Simulation summary

Q: What does DFT (r2SCAN) give for Pd3NiSe4 in P42/m, tetragonal?
A: The solar absorptance αs (opaque) is 52 %, the visible transmittance T_vis at a film thickness of 10 nm is 26 %, the width of the hyperbolic region is 0.00 eV and the average interband ε₂ between 800 and 2500 nm is 16.

Task: estimate the DFT (r2SCAN) result for Mn4GeSiC2 in P-6m2, hexagonal.
Answer: solar absorptance αs (opaque) 45 %, visible transmittance T_vis at a film thickness of 10 nm 20 %, width of the hyperbolic region 0.00 eV and average interband ε₂ between 800 and 2500 nm 29

Q: What does r2SCAN+rVV10 give for Sr2Eu2P2O in I4/mmm?
A: The solar absorptance αs (opaque) is 73 %, the visible transmittance T_vis at a film thickness of 10 nm is 66 %, the width of the hyperbolic region is 0.00 eV and the average interband ε₂ between 800 and 2500 nm is 6.6.

Q: What does DFT (r2SCAN) give for SnAuLaSr in F-43m, cubic?
A: The solar absorptance αs (opaque) is 43 %, the visible transmittance T_vis at a film thickness of 10 nm is 21 % and the average interband ε₂ between 800 and 2500 nm is 44.

Task: estimate the r2SCAN+rVV10 result for SnYTe3 in C2/m, monoclinic.
Answer: solar absorptance αs (opaque) 57 %, visible transmittance T_vis at a film thickness of 10 nm 23 %, width of the hyperbolic region 0.00 eV and average interband ε₂ between 800 and 2500 nm 3.2

Task: estimate the r2SCAN+rVV10 result for GeSb4Se4 in P-3m1, trigonal.
Answer: solar absorptance αs (opaque) 43 %, visible transmittance T_vis at a film thickness of 10 nm 10 %, width of the hyperbolic region 0.00 eV and average interband ε₂ between 800 and 2500 nm 18

Task: estimate the DFT (r2SCAN) result for In2CuSbO6 in R3, rhombohedral.
Answer: solar absorptance αs (opaque) 88 %, visible transmittance T_vis at a film thickness of 10 nm 90 %, width of the hyperbolic region 0.00 eV and average interband ε₂ between 800 and 2500 nm 2.4